{"formula": "Th2N2Te", "sg": "I4/mmm", "xc": "r2SCAN", "highest principal lattice thermal conductivity (LTC) at 300 K from an r2SCAN phonon BTE calculation [W m-1 K-1]": 14.49}
{"formula": "InCuSiSe4", "sg": "I-4", "xc": "r2SCAN", "highest principal lattice thermal conductivity (LTC) at 300 K from an r2SCAN phonon BTE calculation [W m-1 K-1]": 6.28}
{"formula": "InZn2AgSe4", "sg": "I-42m", "case": "temperature: 300", "xc": "r2SCAN", "highest principal lattice thermal conductivity (LTC) at 300 K from an r2SCAN phonon BTE calculation [W m-1 K-1]": 2.69, "average LTC at 300 K excluding isotope scattering, from r2SCAN Boltzmann transport calculations [W m-1 K-1]": 2.60, "four-phonon scattering fraction for heat-carrying modes at 300 K from the Boltzmann transport equation with r2SCAN [%]": 23.4, "Λ at κ_cum/κL = 0.5 (r2SCAN phonon BTE, 300 K) [nm]": 57.5, "BTE-calculated LTC along the a axis at 300 K using r2SCAN [W m-1 K-1]": 2.69, "b-axis lattice thermal conductivity at 300 K from the Boltzmann transport equation with r2SCAN [W m-1 K-1]": 2.69}
{"formula": "Be4TeO7", "sg": "P63mc", "case": "temperature: 300", "xc": "r2SCAN", "highest principal lattice thermal conductivity (LTC) at 300 K from an r2SCAN phonon BTE calculation [W m-1 K-1]": 59.30, "average LTC at 300 K excluding isotope scattering, from r2SCAN Boltzmann transport calculations [W m-1 K-1]": 60.26, "four-phonon scattering fraction for heat-carrying modes at 300 K from the Boltzmann transport equation with r2SCAN [%]": 2.0, "Λ at κ_cum/κL = 0.5 (r2SCAN phonon BTE, 300 K) [nm]": 215.2, "BTE-calculated LTC along the a axis at 300 K using r2SCAN [W m-1 K-1]": 59.30, "b-axis lattice thermal conductivity at 300 K from the Boltzmann transport equation with r2SCAN [W m-1 K-1]": 59.30}
{"formula": "TaO(PO4)", "sg": "P4/n", "case": "temperature: 300", "xc": "r²SCAN+rVV10", "highest principal lattice thermal conductivity (LTC) at 300 K from an r2SCAN phonon BTE calculation [W m-1 K-1]": 13.72, "average LTC at 300 K excluding isotope scattering, from r2SCAN Boltzmann transport calculations [W m-1 K-1]": 12.61, "four-phonon scattering fraction for heat-carrying modes at 300 K from the Boltzmann transport equation with r2SCAN [%]": 8.0, "Λ at κ_cum/κL = 0.5 (r2SCAN phonon BTE, 300 K) [nm]": 37.2, "BTE-calculated LTC along the a axis at 300 K using r2SCAN [W m-1 K-1]": 13.72, "b-axis lattice thermal conductivity at 300 K from the Boltzmann transport equation with r2SCAN [W m-1 K-1]": 13.72}
{"formula": "CdAs2", "sg": "I4_122", "xc": "r2SCAN", "highest principal lattice thermal conductivity (LTC) at 300 K from an r2SCAN phonon BTE calculation [W m-1 K-1]": 4.97, "r2SCAN gain in phonon thermal conductivity at 300 K with all elements monoisotopic [%]": 0.7}
{"formula": "RhLaSe3", "sg": "Pnma", "xc": "r²SCAN+rVV10", "highest principal lattice thermal conductivity (LTC) at 300 K from an r2SCAN phonon BTE calculation [W m-1 K-1]": 7.44}
{"formula": "ordered Mg0.5Hg0.5Te", "sg": "I-42d", "case": "temperature: 300", "xc": "r2SCAN", "highest principal lattice thermal conductivity (LTC) at 300 K from an r2SCAN phonon BTE calculation [W m-1 K-1]": 0.81, "average LTC at 300 K excluding isotope scattering, from r2SCAN Boltzmann transport calculations [W m-1 K-1]": 0.81, "four-phonon scattering fraction for heat-carrying modes at 300 K from the Boltzmann transport equation with r2SCAN [%]": 30.6, "Λ at κ_cum/κL = 0.5 (r2SCAN phonon BTE, 300 K) [nm]": 41.2, "BTE-calculated LTC along the a axis at 300 K using r2SCAN [W m-1 K-1]": 0.79, "b-axis lattice thermal conductivity at 300 K from the Boltzmann transport equation with r2SCAN [W m-1 K-1]": 0.79}
{"formula": "ordered Sr0.5Ca0.5O2", "sg": "C2", "xc": "r2SCAN", "highest principal lattice thermal conductivity (LTC) at 300 K from an r2SCAN phonon BTE calculation [W m-1 K-1]": 6.04}